Computed values

Q: What does r2SCAN+rVV10 give for LaIn3Te4 [Pm-3m]?
A: The cell volume is 260.5 Å³ and the number of atoms in the cell is 8.

Task: estimate the r2SCAN+U result for ZnMnCl₄ [Fdd2].
Answer: cell volume (Z = 8) 1043 Å³

Task: estimate the AM05 result for rock-salt lanthanum monoselenide.
Answer: cell volume 218.7 Å³ and number of atoms in the cell 8

Task: estimate the DFT (r2SCAN) result for Fe₅NiRh₂ [I4/mmm].
Answer: cell volume (16 atoms) 200.3 Å³ and volume per atom 12.52 Å³

Task: estimate the HISS+SOC result for PtIrSi [P4/nmm].
Answer: cell volume 87.50 Å³ and number of atoms in the cell 6

Q: What does hybrid DFT (HSE06) give for SnGeO₃ [Cmcm]?
A: The cell volume is 263.8 Å³ and the number of formula units Z is 4.

Task: estimate the rev-vdW-DF2 result for RuRhPt₄Al₆ [I4/mmm].
Answer: cell volume (24 atoms) 341.2 Å³

Task: estimate the r2SCAN+U result for inverse trirutile Cr2WO6 [P42/mnm].
Answer: cell volume (Z = 2) 187.2 Å³

Task: estimate the MACE-MPA-0+D3(BJ) (machine-learned potential) result for LaZnPO [R-3m].
Answer: cell volume (hexagonal axes) 434.5 Å³ and number of atoms in the cell 24

Q: What does DFT (PBEsol) give for Ga₅N₂PAs₂ [R3m]?
A: The cell volume (hexagonal axes) is 521.4 Å³ and the number of atoms in the cell is 30.

Q: What does DFT-LDA give for YHfPt₄Ge₂ [P-6m2]?
A: The cell volume (Z = 1) is 137.8 Å³.

Q: What does DFT (PBE) give for PbVO₂(SeO₃)F [Pbca]?
A: The cell volume is 1104 Å³, the number of formula units Z is 8 and the volume per atom is 15.34 Å³.

Task: estimate the HSE03 result for Au₃Zn₂Al [Cmmm].
Answer: cell volume 191.9 Å³ and number of atoms in the cell 12

Q: What does vdW-DF give for HAsTe3 [R-3]?
A: The cell volume (hexagonal axes, 30 atoms) is 800.7 Å³ and the volume per atom is 26.69 Å³.

Task: estimate the r2SCAN+rVV10 result for CuAg₃Mo₂Te₈ [F222].
Answer: cell volume 1731 Å³ and number of atoms in the cell 56

Task: estimate the DFT (PBEsol) result for Cu₂HgSiSe₄ [I-42m].
Answer: cell volume (16 atoms) 352.7 Å³